Simulation summary

| crystal | symmetry | case | theory | remark | result |
|---|---|---|---|---|---|
| 2H-vanadium diselenide (VSe2) | - | freestanding sheet, 1 layer | PBEsol+DMFT | - | electronic heat capacity coefficient γ 17.412 mJ/(mol K²) |
| Ni4Sc2Si4Y | Immm, #71 | - | r2SCAN | - | energy above hull 23 meV/atom; cohesive energy 5.37 eV/atom; states at Fermi level 0.38 per eV per atom; unenhanced Sommerfeld coefficient 9.8 mJ/(mol K²); density 5.43 g/cm³ |
| B4La2Rh5 | Fmmm, #69 | - | PBEsol+DMFT | - | electronic heat capacity coefficient γ 11.21 mJ/(mol K²) |
| In5LaZn | P4/mmm, #123 | - | r2SCAN | - | energy above hull 37 meV/atom; cohesive energy 2.81 eV/atom; states at Fermi level 0.37 per eV per atom; unenhanced Sommerfeld coefficient 6.09 mJ/(mol K²); density 7.19 g/cm³ |
| Ge3NiTm | Cmmm, #65 | - | r2SCAN | - | energy above hull 0.0 meV/atom; states at Fermi level 0.24 per eV per atom; unenhanced Sommerfeld coefficient 2.90 mJ/(mol K²); density 8.48 g/cm³ |
| HfMg4Y5 | P4/mmm, #123 | - | r2SCAN | - | energy above hull 62 meV/atom; cohesive energy 3.41 eV/atom; states at Fermi level 0.83 per eV per atom; unenhanced Sommerfeld coefficient 19.6 mJ/(mol K²); density 4.34 g/cm³; formation energy with spin-orbit coupling -0.029 eV/atom |
| amorphous Zn75In17Sn8 oxide | - | - | r²SCAN+rVV10 | a learned potential made the glass | vibrational entropy at 300 K 2.80 k_B per atom; zero-point energy 58.4 meV/atom |
| AgAl2Ti | I-4m2, #119 | - | PBEsol+DMFT | - | electronic heat capacity coefficient γ 8.372 mJ/(mol K²) |